formula  space group  method  remark  result
CoB  Pnma  r²SCAN  -  conventional cell volume (Z = 4) 60.40 Å³; volume per atom 7.550 Å³
Hg  P6/mmm  PBE  doubtful  unit cell volume 86.31 Å³; number of atoms in the cell 3; volume per atom 28.77 Å³
Cs2RuIr7Te16  Pm  r2SCAN+rVV10  -  unit cell volume 689.3 Å³; number of atoms in the cell 26; volume per atom 26.51 Å³
Pb<sub>2</sub>TiSnO<sub>6</sub>  Fm-3m  r²SCAN  -  conventional cell volume (Z = 4) 514.1 Å³
Bi<sub>3</sub>O<sub>4</sub>Cl  C2/c  HSE06  -  cell volume 619.8 Å³; number of atoms in the cell 32
CdCl2-type nickelous chloride  -  LDA  -  volume of the unit cell (hexagonal axes, Z = 3) 160.7 Å³
Sn<sub>2</sub>PbSeTe<sub>2</sub>  P3m1  PBEsol  -  unit-cell volume (Z = 1) 181.0 Å³
RhAu4  Immm  r²SCAN  -  volume of the conventional unit cell (10 atoms) 167.2 Å³; volume per atom 16.72 Å³
Ba4Au8SnBiAs6  I-42m  PBEsol  -  volume of the unit cell (Z = 2) 948.9 Å³; volume per atom 23.72 Å³
NaAgBaFeV<sub>2</sub>O<sub>8</sub>  P3m1  r²SCAN  -  unit-cell volume 181.0 Å³; number of formula units Z 1
Ti2TaMo3  Cmmm  PET-OMAD-S (machine-learned potential)  -  unit-cell volume 188.6 Å³; number of atoms in the cell 12
Y2Pt4ZnSn3  P-4m2  r²SCAN  -  volume of the conventional unit cell (10 atoms) 207.6 Å³
Y<sub>4</sub>TiAl<sub>5</sub>  P4/mmm  PET-OMat-S (machine-learned potential)  -  unit cell volume (10 atoms) 219.0 Å³; volume per atom 21.90 Å³
FeCoAl  I4mm  SevenNet-0 (machine-learned potential)  doubtful: it relaxed to a cell whose proportions differ from the given one's by over 8%  unit cell volume 70.87 Å³; number of formula units Z 2
Fr6Te2SeS  P3  r²SCAN  -  unit cell volume 504.6 Å³; number of formula units Z 1
GdPtHgCd  F-43m  PBE  -  unit cell volume 349.9 Å³; number of atoms in the cell 16
SrBa<sub>2</sub>YTe<sub>4</sub>  P2/m  r2SCAN+SOC  -  volume of the conventional unit cell 302.0 Å³; number of formula units Z 1
MgCd4O5  I4/m  PBEsol  -  unit cell volume (20 atoms) 245.5 Å³; volume per atom 12.28 Å³
AlGe<sub>2</sub>N<sub>3</sub>  P-6m2  r²SCAN  -  cell volume (Z = 1) 95.16 Å³
rock-salt cadmium monoxide  -  optB88-vdW  -  volume of the conventional unit cell 109.2 Å³; number of atoms in the cell 8
dithallium carbonate (Tl<sub>2</sub>CO<sub>3</sub>)  R32  r²SCAN  -  cell volume (hexagonal axes) 384.1 Å³; number of formula units Z 3; volume per atom 21.34 Å³
K<sub>2</sub>PdO<sub>2</sub>  Immm  r²SCAN  -  cell volume V (10 atoms) 161.0 Å³
CaMgC  P4/nmm  r²SCAN  -  volume of the conventional unit cell 93.72 Å³; number of formula units Z 2; volume per atom 15.62 Å³
Zr5CrN6  C2/m  PET-OMat-S (machine-learned potential)  not the ground state  unit cell volume (24 atoms) 279.7 Å³
perovskite potassium zinc trifluoride  -  PBE+D3(BJ)  -  cell volume V (Z = 1) 68.94 Å³
Ti<sub>5</sub>Mo<sub>3</sub>  P4/mmm  MS-B86bl  -  unit cell volume 130.5 Å³; number of atoms in the cell 8
CaBeSbH  P3m1  PBEsol  -  unit cell volume 66.68 Å³; number of atoms in the cell 4; volume per atom 16.67 Å³
Ba<sub>2</sub>Pr<sub>3</sub>Cu<sub>4</sub>  Immm  r2SCAN+rVV10  -  unit cell volume 544.5 Å³; number of atoms in the cell 18
Mo<sub>5</sub>As<sub>4</sub>  I4/m  r2SCAN+rVV10  -  volume of the conventional unit cell (18 atoms) 302.0 Å³
Cd6Zn  R-3  HSE06  -  volume of the unit cell (hexagonal axes) 462.2 Å³; number of formula units Z 3
calcium indium oxide (CaIn<sub>2</sub>O<sub>4</sub>)  Fd-3m  PET-MAD-S 1.6 (machine-learned potential)  -  volume of the unit cell (56 atoms) 797.2 Å³; volume per atom 14.24 Å³
In<sub>2</sub>S<sub>2</sub>Se  C2/c  r²SCAN  -  unit-cell volume (20 atoms) 468.6 Å³